First-principles data

compound	space group	case	functional	remark	result
M-type LuTaO4	-	Mg substituting for Lu (MgLu)	r²SCAN with HSE06 band edges	-	(0/−) CTL above the VBM 0.81 eV; (0/−) CTL below the CBM 4.91 eV
ferroelectric orthorhombic HfO2	-	Ti-vacancy pair (TiHf–VHf)	HSE06	Ti_Hf–v_Hf(-4) may not be converged; Ti_Hf–v_Hf can rearrange into a lower defect	(2−/4−) CTL above the VBM 1.97 eV; (2−/4−) CTL below the CBM 4.12 eV
roterbärite (BiCuPdSe3)	-	Mg substituting for Cu (MgCu)	DD-RSH-CAM	further charges may be stable	(+/0) CTL above the VBM 1.03 eV; (+/0) CTL below the CBM 0.00 eV
Al5C3N	P63mc	N on Al's site, site 2b at 1/3 2/3 0.89	r²SCAN with HSE06 band edges	further charges may be stable	(0/−) CTL above the VBM 1.46 eV; (0/−) CTL below the CBM 0.17 eV; (−/2−) CTL above the VBM 1.55 eV; (−/2−) CTL below the CBM 0.08 eV
Ca2VO4Cl	Pbcm	antisite O on the Cl sublattice (O_Cl)	HSE06	-	(+/0) CTL above the VBM 1.61 eV; (+/0) CTL below the CBM 3.32 eV; (0/−) CTL above the VBM 2.71 eV; (0/−) CTL below the CBM 2.22 eV
ordered Mg0.75Cd0.125Zn0.125O	P4/mmm	N substituting for O (NO), 2f position, fractional coordinates 0, 0.5, 0	HSE06	-	(0/−) CTL above the VBM 0.86 eV; (0/−) CTL below the CBM 2.11 eV
beta-Si3N4	-	P substituting for Si (PSi)	HSE06	-	(+/−) CTL above the VBM 4.06 eV; (+/−) CTL below the CBM 1.71 eV; (−/3−) CTL above the VBM 5.02 eV; (−/3−) CTL below the CBM 0.74 eV
Cu3SbSe3	Pnma	interstitial H	r²SCAN with HSE06 band edges	-	(+/−) CTL above the VBM 0.55 eV; (+/−) CTL below the CBM 0.76 eV